Simulation summary

With r2SCAN meta-GGA, we obtain for MgIr₂ (Fd3̄m, no. 227) a volume of the unit cell of 392.2 Å³ and a number of atoms in the cell of 24. Calculations on AuCu2AsSe4 (P-42m) with MS-B86bl yield a unit cell volume (Z = 1) of 165.0 Å³. With r2SCAN+rVV10, we obtain for BiFeO (P2/c) a conventional cell volume (12 atoms) of 220.7 Å³ and a volume per atom of 18.39 Å³. Calculations on Ag₄CdHgBr₈ (Amm2, no. 38) with optB88-vdW yield a volume of the unit cell of 866.8 Å³ and a number of formula units Z of 2. Calculations on La₂SbF₂Cl (P4mm, no. 99) with r2SCAN meta-GGA yield a unit cell volume of 133.4 Å³ and a number of atoms in the cell of 6. Calculations on NiVO₄ (P2/c, no. 13) with DFT (PBEsol) yield a unit-cell volume (12 atoms) of 109.1 Å³. With EAM (force field), we obtain for Ta2AgAl (I4/mmm) (remark: doubtful: it relaxed to a cell whose proportions differ from the given one's by over 8%) a unit cell volume of 140.3 Å³ and a number of formula units Z of 2. Calculations on InSc₃STe₅ (Cm, no. 8) with rVV10 yield a cell volume (20 atoms) of 614.5 Å³. With r2SCAN meta-GGA, we obtain for W₅MoSi₂ (P4̄m2, no. 115) a unit-cell volume of 118.3 Å³, a number of atoms in the cell of 8 and a volume per atom of 14.78 Å³. With optB88-vdW, we obtain for TaNiCo₄ (F4̄3m, no. 216) a unit cell volume (24 atoms) of 282.7 Å³ and a volume per atom of 11.78 Å³. Calculations on NaCaF3 (Im-3) with r2SCAN meta-GGA yield a volume of the conventional unit cell of 597.6 Å³ and a number of formula units Z of 8. With r2SCAN+rVV10, we obtain for La₃PtSn (Pnma, no. 62) a unit-cell volume of 615.2 Å³ and a number of formula units Z of 4. Calculations on CS₂ (carbon disulfide) (Cmce, no. 64) with r2SCAN+rVV10 yield a unit cell volume (Z = 4) of 302.9 Å³ and a volume per atom of 25.24 Å³. Calculations on In₂B₃N₅ (I4̄m2, no. 119) with HSE06 hybrid DFT yield a unit cell volume (20 atoms) of 179.2 Å³. Calculations on CsCuO (I4/mmm) with SevenNet-l3i5 (machine-learned potential) yield a unit cell volume of 610.8 Å³ and a number of atoms in the cell of 24. Calculations on CaYTe₂ (P3̄m1, no. 164) with vdW-DF-cx yield a volume of the unit cell (Z = 3) of 355.0 Å³. Calculations on KSnAs (P6₃mc, no. 186) with DFT-LDA yield a volume of the unit cell of 176.4 Å³, a number of atoms in the cell of 6 and a volume per atom of 29.40 Å³. With r2SCAN meta-GGA, we obtain for Rb2SnBr5Cl (I4mm) a conventional cell volume of 608.5 Å³ and a number of atoms in the cell of 18. Calculations on Cr5Si3 (I4/mcm) with rVV10 yield a cell volume V of 380.2 Å³ and a number of formula units Z of 4. With r2SCAN+rVV10, we obtain for BaSrMgPd (R3m) a unit cell volume (hexagonal axes) of 454.3 Å³ and a number of formula units Z of 3. With r2SCAN meta-GGA, we obtain for Ni₂RhPd (I4/mmm, no. 139) a volume of the unit cell (Z = 2) of 101.2 Å³. Calculations on V₂CrRh₉ (P4/mmm, no. 123) with r2SCAN meta-GGA yield a unit-cell volume of 161.7 Å³ and a number of atoms in the cell of 12. With SevenNet-0 (machine-learned potential), we obtain for Y2PtSnO6 (R-3) a volume of the unit cell (hexagonal axes) of 423.7 Å³ and a number of formula units Z of 3. With HSE06 hybrid DFT, we obtain for AgZnF₃ (Pm3̄m, no. 221) a unit cell volume (5 atoms) of 65.35 Å³ and a volume per atom of 13.07 Å³.